[r2SCAN] Mg4Ga2AsPN8 (space group Pm) (remark: doubtful): hole mass (harmonic mean over directions) = 1.728 m_e